Simulation summary

PBEsol on HSE06 bands+SOC gives ZnSiN2 (R3m) a μ_h (⊥ c, 300 K) of 70.45 cm2/V·s, a μ_h (∥ c, 300 K) of 11.68 cm2/V·s, a μ_h (strain-plane average, 300 K) of 41.06 cm2/V·s and a hole mobility μ_h normal to the plane of strain at 300 K of 70.45 cm2/V·s.